Simulation summary

When Ag2SnAsTe4 (P2/m) is calculated with r2SCAN+rVV10, the ⟨V_Bader⟩(Ag) is 20.3 Å^3, the ⟨V_Bader⟩(Sn) is 22.4 Å^3, the ⟨V_Bader⟩(As) is 21.4 Å^3 and the ⟨V_Bader⟩(Te) is 31.3 Å^3.